HoIn (space group Pm-3m, No. 221) was studied in r2SCAN (remark: 4f moments left out), where its total spin moment equals 0.00 μB/formula unit.
Within MVS, Mn2CoPd8 (space group C2/m, No. 12) (remark: another spin order may be lower) is found to have a net magnetisation of 12.56 μB per formula unit.
Within r2SCAN+rVV10, Cd(OH)Cl (space group P-3m1, No. 164) is found to have a magnetic moment of 0.00 μB/formula unit.
BeHfN2 (space group P21/c) was studied in r2SCAN, where its net magnetic moment equals 0.00 μB/formula unit.
Within r2SCAN+rVV10, Sm2Au2Hg (space group P4/mbm, No. 127) (remark: 4f moments left out) is found to have a total spin moment per formula unit of 0.00 μB.
Within r2SCAN, RuIrCo4 (space group Amm2, No. 38) (remark: another spin order may be lower) is found to have a magnetic moment of 7.11 μB per formula unit.
MnNi (space group Amm2, No. 38) was studied in PBEsol, where its net magnetic moment equals 0.00 μB/formula unit.
GdGaO2 (space group P2_1, No. 4) was studied in r2SCAN (remark: the magnetic order is undecided), where its total magnetic moment equals 1.4 μB/formula unit.
TaVTe (space group P4/nmm, No. 129) was studied in r2SCAN+rVV10, where its total spin moment equals 0.00 μB per formula unit.
Fe3V(PO4)4 (space group Pm, No. 6) was studied in r2SCAN+U, where its magnetic moment per formula unit equals 0.00 μB.
Within r2SCAN, CuSnF6 (space group C2/c, No. 15) is found to have a total spin moment of 1.00 μB/formula unit.
K2BiH (space group Pnma, No. 62) was studied in r2SCAN, where its magnetic moment per formula unit equals 0.00 μB.
LuZn3P3 (space group P63/mmc) was studied in r2SCAN, where its magnetic moment per formula unit equals 0.00 μB.
Within r2SCAN, K3AgS2 (space group Ibam, No. 72) is found to have a net magnetic moment of 0.00 μB per formula unit.
Rb3CrH6 (space group Fm-3m) was studied in N12 (remark: other calculations of this phase find no net moment), where its magnetic moment equals 3.0 μB/formula unit.
Fe3PdO (space group Pm-3m) was studied in r2SCAN (remark: another spin order may be lower), where its net magnetisation equals 8.75 μB per formula unit.